Computed values

CoB2O4 (No. 44) | r2SCAN+U | magnetic moment: 0.00 μB/formula unit
Al2FeLa3O9 (No. 65) | DFT-r2SCAN (remark: another spin order may be lower) | magnetic moment: 5.00 μB/formula unit
GaHgLiF6 (No. 163) | DFT-r2SCAN | magnetic moment: 0.00 μB/formula unit
AlNb6Sb (No. 200) | DFT-r2SCAN | magnetic moment: 1.27 μB/formula unit
Heusler SnTiCo2 | DFT-r2SCAN | magnetic moment: 2.0 μB/formula unit
Pd5Co (No. 12) | r2SCAN+SOC | magnetic moment: 3.86 μB/formula unit
GaCr2N (No. 166) | DFT-HSE06 (remark: another spin order may be lower) | magnetic moment: 5.82 μB/formula unit
Os2Rb2O9 (No. 1) | DFT-r2SCAN | magnetic moment: 0.00 μB/formula unit
Mo4W (No. 12) | DFT-r2SCAN | magnetic moment: 0.00 μB/formula unit
Ni9Sr (No. 174) | DFT-r2SCAN (remark: the magnetic order is undecided) | magnetic moment: 6.11 μB/formula unit
PuKBr6 (No. 148) | r2SCAN+U | magnetic moment: 0.00 μB/formula unit
Al2Pd2MgLi (No. 164) | DFT-r2SCAN | magnetic moment: 0.00 μB/formula unit